With r²SCAN, we obtain for CoMoN₂ (P6̄m2) a cell volume (4 atoms) of 38.56 Å³.
Calculations on EuZnOSe (P63mc) with r²SCAN yield a cell volume (8 atoms) of 161.0 Å³.
Calculations on tetragonal SiS₂ (I4̄2d) with r²SCAN yield a cell volume (Z = 4) of 268.3 Å³ and a volume per atom of 22.36 Å³.
With GGA-PBE, we obtain for Cs₉GdTe₈ (I4̄) a cell volume (Z = 2) of 2106 Å³ and a volume per atom of 58.50 Å³.
Calculations on SmMnCoSiC (C2/m) with GGA-PBEsol yield a cell volume of 266.8 Å³ and a number of formula units Z of 4.
With r²SCAN, we obtain for CsGa₃ (I4̄m2) a cell volume (Z = 6) of 624.5 Å³ and a volume per atom of 26.02 Å³.
With r²SCAN, we obtain for NaCuNiF₆ (R3) a cell volume (hexagonal axes) of 319.7 Å³ and a number of atoms in the cell of 27.
With HSE06+D3(BJ), we obtain for Zr₂PtS₆ (P3̄m1) a cell volume of 179.1 Å³ and a number of atoms in the cell of 9.